DFT results

formula  space group  method  result
cubic Sr2PtAu  No. 225  DFT (r2SCAN)  volume of the unit cell 414.9 Å³; number of atoms in the cell 16; volume per atom 25.93 Å³
tetragonal SrCo4B4  No. 86  DFT (r2SCAN)  volume of the unit cell 188.8 Å³; number of atoms in the cell 18
tetragonal Fe4Pt5  No. 139  DFT (r2SCAN)  volume of the unit cell (Z = 2) 255.8 Å³
Sc2Mg3  R-3m  DFT (r2SCAN)  volume of the unit cell (hexagonal axes) 357.0 Å³; number of atoms in the cell 15
monoclinic AlGaNb2O8  No. 8  PET-MAD-S 1.6 (machine-learned potential)  volume of the unit cell 290.8 Å³; number of atoms in the cell 24
triclinic C11H10AgF3N6O3S  No. 2  r2SCAN+rVV10  volume of the unit cell 711.2 Å³; number of atoms in the cell 70; volume per atom 10.16 Å³
tetragonal Nb2Ru  No. 123  HISS  volume of the unit cell (6 atoms) 97.58 Å³
triclinic Cs24Sn7As2Te23  No. 1  HSEsol  volume of the unit cell 2540 Å³; number of atoms in the cell 56; volume per atom 45.35 Å³
orthorhombic KAuS  No. 63  DFT (PBEsol)  volume of the unit cell 319.0 Å³; number of atoms in the cell 12
orthorhombic Ba2Nb2TeO10  No. 61  DFT (r2SCAN)  volume of the unit cell (Z = 4) 904.2 Å³; volume per atom 15.07 Å³
rhombohedral GeSi9  No. 160  GFN1-xTB (tight binding)  volume of the unit cell (hexagonal axes) 665.6 Å³; number of atoms in the cell 30
WMoS2Te2  P-6m2  rVV10  volume of the unit cell 133.4 Å³; number of formula units Z 1